Computed values

NaY2F7 (R-3m) was studied in r2SCAN, where its cell volume (hexagonal axes, Z = 3) equals 422.1 Å³ and its volume per atom equals 14.07 Å³. Sr<sub>3</sub>WN<sub>4</sub> (Pbca, orthorhombic) was studied in r2SCAN, where its unit cell volume equals 1190 Å³, its number of atoms in the cell equals 64 and its volume per atom equals 18.59 Å³. Rb4CdP2 (R-3m) was studied in r²SCAN+SOC, where its cell volume (hexagonal axes, Z = 3) equals 852.5 Å³ and its volume per atom equals 40.60 Å³. fct CoPt was studied in TM, where its cell volume equals 26.10 Å³, its number of formula units Z equals 1 and its volume per atom equals 13.05 Å³.